{"compound": "Au2O10Se3", "space_group": "No. 36", "system": "point defect N_O, Wyckoff position 8b (0.17, 0.28, 0.54), chemical potentials fixed by the host's decomposition products", "method": "r²SCAN+rVV10 with HSE06 band edges", "remark": "further charges may be stable", "ΔH_f (E_F = E_VBM + E_g/2) [eV]": 3.54}
{"compound": "Mo3O12Y2", "space_group": "No. 32", "system": "point defect Co_Mo, growth environment most conducive to this defect, lattice site 4c (0.2, 0.51, 0.09)", "method": "r²SCAN with HSE06 band edges", "remark": "further charges may be stable", "ΔH_f (E_F = E_VBM + E_g/2) [eV]": 4.28}
{"compound": "Sb2SrZn2", "space_group": "No. 164", "system": "point defect Sr_Zn, at the allowed chemical potentials that minimize its formation energy", "method": "r²SCAN+rVV10 with HSE06 band edges", "ΔH_f (E_F = E_VBM + E_g/2) [eV]": 1.70}
{"compound": "CuPt-ordered In0.5Ga0.5P", "space_group": "No. 160", "system": "point defect Si_Ga, at the allowed chemical potentials that minimize its formation energy", "method": "r²SCAN with HSE06 band edges", "ΔH_f (E_F = E_VBM + E_g/2) [eV]": 0.23}
{"compound": "ZnAs2", "space_group": "P43212", "system": "Si on As's site, site 8b at 0.17 0.69 0.45, in the growth that favours it most", "method": "r²SCAN with HSE06 band edges", "ΔH_f (E_F = E_VBM + E_g/2) [eV]": 1.04}
{"compound": "CuH3Na2", "space_group": "No. 64", "system": "point defect Cu_i, in equilibrium with the competing phases the host would decompose into", "method": "r²SCAN with HSE06 band edges", "ΔH_f (E_F = E_VBM + E_g/2) [eV]": 1.91}
{"compound": "Ga2Se4Te", "space_group": "No. 87", "system": "point defect Cl_Se, at the allowed chemical potentials that minimize its formation energy", "method": "r²SCAN+rVV10 with HSE06 band edges", "remark": "further charges may be stable", "ΔH_f (E_F = E_VBM + E_g/2) [eV]": 1.14}
{"compound": "Ba2F4O3W", "space_group": "No. 9", "system": "point defect F_i, at the allowed chemical potentials that minimize its formation energy", "method": "r²SCAN with HSE06 band edges", "ΔH_f (E_F = E_VBM + E_g/2) [eV]": 1.83}